DFT results

amorphous Hf2Si2O5N2, interstitial C, mean over sites by DFT-HSE06 (remark: this method failed its lab check in oxides; a learned potential made the glass) → transition level above valence band (+3/+2) 0.47 eV, transition level below conduction band (+3/+2) 3.92 eV, transition level above valence band (+2/+1) 2.45 eV, transition level below conduction band (+2/+1) 1.93 eV, transition level above valence band (+1/0) 2.09 eV, transition level below conduction band (+1/0) 2.29 eV